Computed values

compound, space group, method, result
Li2Ba2AsBi, Ama2, HSE, cell volume (48 atoms) 1448 Å³
Hf2Ta3Bi4, Cm, r²SCAN, cell volume (Z = 2) 423.4 Å³
Ge4 S1 Se2 Te1, Pmmm, PET-OMat-S (machine-learned potential), cell volume 185.5 Å³; number of formula units Z 1
Se2 Sn1, Pbcn, r²SCAN, cell volume (12 atoms) 357.5 Å³; volume per atom 29.79 Å³
Te, I4_1/amd, GGA-PBE, cell volume (4 atoms) 128.7 Å³
ordered Sn0.125Ge0.125Si0.75, P-42m, PET-OMAD-S (machine-learned potential), cell volume 175.0 Å³; number of atoms in the cell 8
B2 TiPt, Pm-3m, CHGNet 0.3.0 (machine-learned potential), cell volume (2 atoms) 32.14 Å³
Ba1 Li1 Te3 Y1, P2_1/m, MACE-MPA-0 (machine-learned potential), cell volume (Z = 2) 412.0 Å³